Computed values

At the r²SCAN+rVV10 level, InCuGe$_{2}$N$_{4}$ (space group I-4) shows a unit cell volume (16 atoms) of 191.8 Å³.
At the LDA level, SnHfS$_{2}$Se$_{2}$ (space group Cm) shows a unit cell volume (Z = 2) of 276.7 Å³.
At the LDA level, SnGeSeTe (space group Pm) shows a unit cell volume (8 atoms) of 209.2 Å³.
According to PET-OMAD-S+D3(BJ) (machine-learned potential), Li$_{2}$KSb (space group R-3m) has a unit cell volume (hexagonal axes, Z = 3) of 292.3 Å³.